Simulation summary

CrB-type SiSr; r²SCAN + SOC (remark: The undoped crystal's own electrons and holes change the coefficient by 10 μV/K or more up to 10²¹ per cm³ at 300 K, up to 10²¹ at 600 K and up to 10²¹ at 900 K, and the second set's often at heavier doping and lower temperature too. Those values, of which some even have their sign reversed, hang on the overlap, and on giving electrons and holes the same relaxation time. r2SCAN can close a real gap); thermoelectric power of the undoped crystal at room temperature: 1 μV/K; thermoelectric power of the undoped crystal at 600 K: -2 μV/K; thermoelectric power of the undoped crystal at 900 K: -9 μV/K
AsP2Sb (Cm), T = 300 K; r²SCAN+rVV10; median phonon MFP for thermal transport: 61 nm; median phonon group velocity (heat-carrying modes): 2.2 km s⁻¹; median lifetime of heat-carrying phonons: 24 ps